{"compound": "NiPtCo4Fe4", "space_group": "Amm2", "system": "(010) surface, 7.2 Å thick layer", "method": "BLYP", "remark": "doubtful: it includes the strain energy of another functional's geometry", "specific surface energy [J/m²]": 1.93}
{"compound": "Mg2V2O7", "space_group": "P-1", "system": "(010) surface, ending in O over O, O and Mg2V", "method": "r²SCAN", "specific surface energy [J/m²]": 0.67}
{"compound": "Mg3NF3", "space_group": "Pm-3m", "system": "(210) surface", "method": "r²SCAN", "specific surface energy [J/m²]": 1.42}
{"compound": "Ga4Cr2Sc", "space_group": "I4/mmm", "system": "(101) surface, 7.8 Å thick layer", "method": "SOGGA", "remark": "doubtful: it includes the strain energy of another functional's geometry", "specific surface energy [J/m²]": 1.77}
{"compound": "grattarolaite (Fe3O3(PO4))", "space_group": "R3m", "system": "(02-21) surface", "method": "r²SCAN", "remark": "may be polar", "specific surface energy [J/m²]": 1.27}
{"compound": "Ga2Sr3P4", "space_group": "C2/c", "system": "(101) surface", "method": "r²SCAN", "specific surface energy [J/m²]": 0.51}
{"compound": "La4SbO4I", "space_group": "Cmmm", "system": "(131) surface", "method": "r2SCAN+D4", "specific surface energy [J/m²]": 0.75}
{"compound": "YMgScSe4", "space_group": "Imma", "system": "(011) surface, ending in half a plane of Y over Mg", "method": "r2SCAN+rVV10", "specific surface energy [J/m²]": 0.83}
{"compound": "CuAlW2N4", "space_group": "Pnnm", "system": "(101) surface", "method": "r²SCAN", "remark": "may be polar", "specific surface energy [J/m²]": 1.91}
{"compound": "Pt3V", "space_group": "Pm-3m", "system": "(311) surface, 7.0 Å thick layer", "method": "MEAM (force field)", "specific surface energy [J/m²]": 2.58}
{"compound": "Mn5Fe4Ge2Se5", "space_group": "I4/mmm", "system": "(001) surface", "method": "r²SCAN", "specific surface energy [J/m²]": 0.35}
{"compound": "VMgO2", "space_group": "P4/mmm", "system": "(001) surface", "method": "r2SCAN+U", "remark": "may be polar", "specific surface energy [J/m²]": 1.34}
{"compound": "AlCaSi", "space_group": "I41md", "system": "(100) surface, 4.2 Å thick layer", "method": "BEEF-vdW", "remark": "doubtful: it includes the strain energy of another functional's geometry", "specific surface energy [J/m²]": 0.92}
{"compound": "MoPt", "space_group": "Pmma", "system": "(101) surface", "method": "r²SCAN", "specific surface energy [J/m²]": 2.90}